Calculated properties

crystal, symmetry, functional, result
Ti₂Sr₂Ba₂Te₇Se, "P1, #1", DFT-r2SCAN, unit cell volume 514.0 Å³; number of formula units Z 1
W₂MoNaSe₃, "P2₁/m, #11", SevenNet-0 (machine-learned potential), volume of the conventional unit cell 301.5 Å³; number of atoms in the cell 14
AlInScN₃, "Imm2, #44", DFT-PBEsol, unit cell volume (Z = 2) 129.3 Å³
GaB₂AsO₆, "C2, #5", DFT-r2SCAN, conventional cell volume (20 atoms) 257.2 Å³
MgIn2SiO6, R3, DFT-PBEsol, "cell volume (hexagonal axes, 30 atoms) 312.8 Å³"
CdCu₂SiS₄, "Pmn2₁, #31", B3LYP, unit cell volume 327.0 Å³; number of atoms in the cell 16; volume per atom 20.44 Å³
Al₆P₂AsSb₃, "P3m1, #156", vdW-DF3-opt2, conventional cell volume 304.0 Å³; number of atoms in the cell 12
IrYI, "C2/m, #12", r2SCAN+rVV10, cell volume (Z = 4) 338.5 Å³